crystal  space group  system  experiment  functional  Sommerfeld coefficient γ [mJ/(mol K²)]
NbNiSi  P4/nmm  -  -  PBEsol+DMFT  7.353
HfMo  Cmme  -  -  PBEsol+DMFT  5.172
ZrNi5Pt3  Imm2  -  -  PBEsol+DMFT  62.910
MoAu5  P-62m  -  -  PBEsol+DMFT  24.720
MnCoSi2  P4/mmm  -  -  PBEsol+DMFT  2.908
TiMo2Al  F-43m  -  -  PBEsol+DMFT  10.384
BaNiSn3  I4mm  +2% biaxial strain in the (001) plane  -  PBEsol+DMFT  5.055
MoPdNi2Ge2  P4mm  -  -  PBEsol+DMFT  11.136
WC-type vanadium nitride (VN)  -  -  VN (B1, Fm-3m): Sommerfeld coefficient 8.6 mJ/(mol K²) (low-temperature specific heat)  PBEsol+DMFT  0.518
LaIrNi2  R3m  (11-20) slab, 8.4 Å film  -  PBEsol+DMFT  22.556
Nb6AlGa  P-4m2  -  -  PBEsol+DMFT  32.792
A15 Nb3Si  Pm-3n  -  Sommerfeld coefficient 24 mJ/(mol K²) (A15)  PBEsol+DMFT  13.024
B19 VPt  Pmma  -  -  PBEsol+DMFT  6.556
ZrNiAs  P63/mmc  -  -  PBEsol+DMFT  6.051
Ni2Sn3  -  (0001) film, about 12 Å thick, with Ge for the outermost Sn  -  PBEsol+DMFT  7.215
SrFe2SiP  I4mm  on the lattice of CaFe2SiP  -  PBEsol+DMFT  9.720
WMn2Ge  P4/mmm  -  -  PBEsol+DMFT  5.560
Co2Cu2Al  R-3m  (10-11) slab, 8.8 Å film  -  PBEsol+DMFT  34.830
Ti6MnSb2  P-62m  -  -  PBEsol+DMFT  28.791
IrNi3Pd2  Amm2  -  -  PBEsol+DMFT  48.816
MoPd5  P-62m  -  -  PBEsol+DMFT  14.124
Co3PtNi2  I41/amd  +2.4% biaxial strain in the (001) plane  -  PBEsol+DMFT  167.46
Y3IrNi2Al3  P-62m  on the lattice of Y3IrPd2Al3  -  PBEsol+DMFT  15.759
CoNi3Al2  P2/m  -  -  PBEsol+DMFT  33.390